CuFeGa2Te4 (P3m1) by r2SCAN+rVV10 => volume 28 Å³ per atom
YPtBi (yttrium platinum bismuth) (F-43m) by rev-vdW-DF2 => density 10.86 g/cm³, energy above competing phases -136 meV/atom, states at Fermi level 0.03 per eV per atom
Yb3Mg3Ga2Ge (P-62m) by r²SCAN => volume 23 Å³ per atom
WC-type niobium(III) nitride by GGA-PBE => density of states within about 0.2 eV of the Fermi level 0.116 states/eV per atom
Gd₂OS₂ (P2₁/c) by r2SCAN+rVV10 => density 6.64 g/cm³, energy above competing phases 6 meV/atom, cohesive energy 6.44 eV/atom
Cu₂Al₄Te₇ (C2) by r2SCAN+rVV10 => net moment 0.0 μB per atom
KMgAlF₆ (P4mm) by r²SCAN => volume 13 Å³ per atom
Ti₂MoCN₂ (I4/mmm) by PET-MAD-S 1.6 (machine-learned potential) => elastic constant C44 65.16 GPa, Poisson's ratio (Hill average) 0.312, longitudinal speed of sound in a polycrystal 8.122 km/s, transverse speed of sound in a polycrystal 4.249 km/s, elastic Debye temperature 660.8 K